Simulation summary

1. hexagonal Pd2Ge: r²SCAN+SOC (remark: The undoped crystal's own electrons and holes change the coefficient by 10 μV/K or more up to 10²¹ per cm³ at 300 K, up to 10²¹ at 600 K and up to 10²¹ at 900 K, and the second set's often at heavier doping and lower temperature too. Those values hang on the overlap, and on giving electrons and holes the same relaxation time. HSE06 gives these bands no gap) undoped conductivity σ divided by scattering time τ at room temperature 470 ×10¹⁸ per Ω m s, undoped conductivity σ divided by scattering time τ at 600 K 470 ×10¹⁸ per Ω m s, undoped conductivity σ divided by scattering time τ at 900 K 470 ×10¹⁸ per Ω m s